Within r2SCAN+rVV10, amorphous Ti71Bi29 oxide (remark: a learned potential made the glass; this method failed its lab check; its conductivities tend to be low) is found to have a kAF (T = 100 K) of 0.393 W/mK, a kAF (T = 150 K) of 0.582 W/mK, a kAF (T = 200 K) of 0.724 W/mK, a kAF (T = 250 K) of 0.825 W/mK, a kAF (T = 400 K) of 0.987 W/mK and a kAF (T = 500 K) of 1.04 W/mK.

Within HSE06, the (110) surface of YSc2InN4 (space group Imma) (9.2 Å film) is found to have a surface ionization energy of 4.2 eV.